r²SCAN+rVV10 run on C12H10Cu3N36O2 [P-1] finished: width of the fully spin-polarized energy window below the VBM = 0.31 eV, spin splitting between the conduction band edges = 0.47 eV
r²SCAN+U run on Rb₂Cu₃F₈ [#12] finished: width of the fully spin-polarized energy window below the VBM = 0.00 eV, spin splitting between the conduction band edges = 2.34 eV
r²SCAN+U run on V₆O₇F₅ [#1] finished: width of the fully spin-polarized energy window below the VBM = 2.13 eV, spin splitting between the conduction band edges = 1.33 eV
DFT-r2SCAN run on Eu(OH)Br [#12] finished: width of the fully spin-polarized energy window below the VBM = 4.47 eV, spin splitting between the conduction band edges = 0.28 eV
DFT-r2SCAN run on Ag₂ZrF₇ [#15] finished: width of the fully spin-polarized energy window below the VBM = 0.14 eV, spin splitting between the conduction band edges = 3.55 eV
r²SCAN+U run on Co6OF11 [Cm] finished: width of the fully spin-polarized energy window below the VBM = 0.07 eV, spin splitting between the conduction band edges = 2.08 eV
DFT-r2SCAN run on Na4EuGe2S6 [C2] finished: width of the fully spin-polarized energy window below the VBM = 2.32 eV, spin splitting between the conduction band edges = 0.00 eV
DFT-r2SCAN run on EuY2TaO7 [Cmcm] finished: width of the fully spin-polarized energy window below the VBM = 0.50 eV, spin splitting between the conduction band edges = 3.10 eV
r²SCAN+U+rVV10 run on FeH₂C₈O₈F₁₂ [#2] finished: width of the fully spin-polarized energy window below the VBM = 1.39 eV, spin splitting between the conduction band edges = 0.01 eV
r²SCAN+U run on K₅PuO₆ [#12] finished: width of the fully spin-polarized energy window below the VBM = 0.05 eV, spin splitting between the conduction band edges = 0.24 eV
r²SCAN+U+rVV10 run on MnNbCl₆ [#15] finished: width of the fully spin-polarized energy window below the VBM = 1.32 eV, spin splitting between the conduction band edges = 0.42 eV
r²SCAN+U run on KMgPuBr6 [P-31c] finished: width of the fully spin-polarized energy window below the VBM = 1.09 eV, spin splitting between the conduction band edges = 1.72 eV